| crystal | symmetry | method | unit cell volume [Å³] | number of atoms in the cell | volume per atom [Å³] |
|---|---|---|---|---|---|
| lanthanum iridium cobalt silicide (LaIrCoSi2) | I-4m2, tetragonal | MACE-MPA-0 (machine-learned potential) | 169.9 | 10 | 16.99 |